Computed values

formula; space group; case; theory; density of states within about 0.2 eV of the Fermi level [states/eV per atom]; shear modulus (Hill average) [GPa]; Young's modulus (Hill average) [GPa]; elastic constant C11 [GPa]; elastic constant C12 [GPa]; elastic constant C13 [GPa]
SrCu₂GeSb₂; P3̄m1; cell parameters taken from SrCu₂SnSb₂; DFT-PBEsol; 0.165; 16.05; 42.67; 89.33; 50.76; 33.11